| Crystal | Symmetry | Case | Functional | Result |
|---|---|---|---|---|
| (C4H10N2)(C6H6O2) | P-1 | - | DFT-HSE06 | ε∞ 2.69; RI 1.64; double refraction 0.219; electronic zero-frequency reflectivity R(0) 0.059; electronic polarisability 20.3 Å³ per formula unit |
| Ba3In2P4 | C2/c | P_{In} center | r2SCAN+rVV10 with HSE06 band edges | zero-phonon line (ZPL) for electron capture at q = +2 1.16 eV; lattice reorganization energy λ (e⁻ capture, initial q = +2) 0.51 eV; ⟨ħω⟩ (e⁻ capture, initial q = +2) 20 meV; S (Huang–Rhys, lower bound) for e⁻ capture at q = +2 25.8; classical electron capture barrier ΔEb (initial charge +2) 0.20 eV; luminescence peak if a centre of charge +2 captures an electron radiatively 0.65 eV |
| C8H16Cl2CuHg2N8 | P-1 | - | r2SCAN+rVV10 | ΘCW -0.63 K |
| calcium metagermanate (CaGeO3) | P-1 | O_{i} center | DFT-HSE06 | (0/+1) thermodynamic transition level above the valence band edge 1.28 eV; (0/+1) thermodynamic transition level below the conduction band edge 3.95 eV; (-2/0) thermodynamic transition level above the valence band edge 2.92 eV; (-2/0) thermodynamic transition level below the conduction band edge 2.30 eV |
| AuAg4CuSn4 | Pm | P = 1 GPa | DFT-PBEsol | density of states within about 0.2 eV of the Fermi energy 0.318 states/eV per atom |
| Ta3Pd2 | I4/mmm | - | DFT (LDA) | density of states within about 0.2 eV of the Fermi energy 0.676 states/eV per atom |
| Rb3Y3PuO8 | R-3m | - | DFT-r2SCAN | net spin moment 0.27 μB per atom |
| EuV2O6(IO3) | Pbcm | - | DFT-r2SCAN | electron density-of-states effective mass 15 mₑ; conduction band effective density of states Nc at 300 K 1.5e+21 per cm³; E(next same-spin CB) − E(lowest CB) 0.00 eV; exchange splitting between the conduction band minima of the two spin channels 2.34 eV; hole effective mass mh* 6.6 mₑ; hole DOS effective mass 4.4 mₑ |